Calculated properties

Within r2SCAN shifted to the HSE06 gap, RbPbPO4 [No. 11] is found to have a photon energy at which the direct absorption coefficient reaches 1 μm⁻¹ of 4.87 eV, a calculated E_onset − Eg of 0.02 eV, a photon energy at which the direct absorption coefficient reaches 10 μm⁻¹ of 5.68 eV, an α_direct at λ = 589 nm of 0.00 per μm and an ideal solar conversion efficiency of a 0.5 micron thick PV cell without phonon-assisted absorption of 0.0 %.
BiCoF5 [No. 15] was studied in r2SCAN+U shifted to the HSE06 gap, where its photon energy at which the direct absorption coefficient reaches 1 μm⁻¹ equals 5.18 eV, its calculated E_onset − Eg equals 0.47 eV, its photon energy at which the direct absorption coefficient reaches 10 μm⁻¹ equals 5.81 eV, its α_direct at λ = 589 nm equals 0.00 per μm and its ideal solar conversion efficiency of a 0.5 micron thick PV cell without phonon-assisted absorption equals 0.0 %.
Within r2SCAN shifted to the HSE06 gap, MgZnS2 [Cm] is found to have a photon energy at which the direct absorption coefficient reaches 1 μm⁻¹ of 3.89 eV, a calculated E_onset − Eg of 0.03 eV, a photon energy at which the direct absorption coefficient reaches 10 μm⁻¹ of 4.78 eV, an α_direct at λ = 589 nm of 0.00 per μm and an ideal solar conversion efficiency of a 0.5 micron thick PV cell without phonon-assisted absorption of 0.1 %.